SrRuTeO<sub>6</sub> in P312 / HSE / cell volume (Z = 1): 126.9 Å³
L12 Pt3Ti in Pm-3m / GGA-PBEsol / volume of the conventional unit cell: 59.30 Å³ / number of atoms in the cell: 4
Y<sub>2</sub>MnS<sub>4</sub> in Fd-3m / PET-OMat-S (machine-learned potential) / unit cell volume: 1363 Å³ / number of atoms in the cell: 56
CaRuPdIn in F-43m / r²SCAN / unit-cell volume (Z = 4): 289.5 Å³
NbV<sub>5</sub> in P-3m1 / OFR2 / conventional cell volume: 83.34 Å³ / number of atoms in the cell: 6
CsAgS in P4/nmm / rev-vdW-DF2 / unit cell volume: 163.7 Å³ / number of formula units Z: 2
Li2MgCl4 in R-3 / r²SCAN / volume of the conventional unit cell (hexagonal axes, Z = 18): 3290 Å³ / volume per atom: 26.11 Å³
SrMg<sub>8</sub>Zn<sub>3</sub>Te<sub>12</sub> in P1 / r2SCAN+rVV10 / cell volume V (Z = 1): 796.1 Å³